Computed values

r2SCAN gives La$_{4}$TiSn$_{8}$ in Pmm2, orthorhombic an energy above the convex hull of 77 meV/atom, an atomisation energy per atom of 4.22 eV/atom, a total density of states (TDOS) at E$_{F}$ of 0.51 per eV per atom, a bare electronic specific heat coefficient γ of 15.5 mJ/(mol K²), a density ρ of 6.80 g/cm3 and a DFT+SOC formation energy of -0.648 eV/atom.

r2SCAN gives the AuSn$_{2}$-based alloy with site fractions of 2/8 Cu on the Au sublattice and 3/16 Al on the Sn sublattice (remark: it fails the test of stability) a volume change relative to the constituent elements of 2.40 %, an energy of formation ΔE$_{f}$ of -0.1149 eV/atom and a ΔE vs. competing phases of 0.0824 eV/atom.